Computed values

* tetragonal Ti₃Co₄Al in P4/mmm, No. 123: SCAN (remark: doubtful) total magnetic moment per formula unit 2.98 μB
* TlPO4 in Cmcm: r2SCAN+rVV10 total magnetic moment per formula unit 0.00 μB
* tetragonal Na₂MnF₄ in I4/mmm, No. 139: PBE total magnetic moment per formula unit 0.00 μB
* tetragonal Cu₄WO₅ in P4₂/mnm, No. 136: r²SCAN total magnetic moment per formula unit 0.00 μB
* monoclinic Mg₅Au₂Cd₄ in C2/m, No. 12: r²SCAN total magnetic moment per formula unit 0.00 μB
* monoclinic CaVSiO₅ in P2₁/c, No. 14: r2SCANh total magnetic moment per formula unit 0.00 μB
* orthorhombic Gd₂Ru₃Sn₉ in Cmcm, No. 63: PBE+U (remark: another spin order may be lower) total magnetic moment per formula unit 15.25 μB
* orthorhombic MgB₄ in Pnma, No. 62: PBEsol total magnetic moment per formula unit 0.00 μB
* BaEu2ZnO5 in Pnma: revPBE total magnetic moment per formula unit 12.00 μB
* orthorhombic TeO₃ in Pnma, No. 62: r²SCAN total magnetic moment per formula unit 0.00 μB
* monoclinic AgI₄Br₅ in C2, No. 5: r2SCAN+rVV10 total magnetic moment per formula unit 0.00 μB
* CoMnSc2O6 in P21/c: r2SCAN+U total magnetic moment per formula unit 6.0 μB
* rhombohedral Co₄PtPd₃ in R3m, No. 160: PBEsol (remark: another spin order may be lower) total magnetic moment per formula unit 8.28 μB
* cubic PdFe in Pm3̄m, No. 221: WC (remark: not the ground state) total magnetic moment per formula unit 3.39 μB
* hexagonal MnCo₂Pt in P6̄m2, No. 187: r²SCAN total magnetic moment per formula unit 7.6 μB
* triclinic WTe₂Cl₆ in P1̄, No. 2: r2SCAN+U+rVV10 (remark: the magnetic order is undecided) total magnetic moment per formula unit 0.00 μB